intermetallic CaY$_{3}$Au$_{4}$Li$_{4}$ in Cm, No. 8 / r2SCAN+SOC / unit-cell volume: 495.6 Å³ / number of formula units Z: 2